1. trigonal Cd2TeS [No. 156]: TASK calculated band-gap energy 1.42 eV
2. BaSe2S [P-421m]: r2SCAN+rVV10 calculated band-gap energy 1.29 eV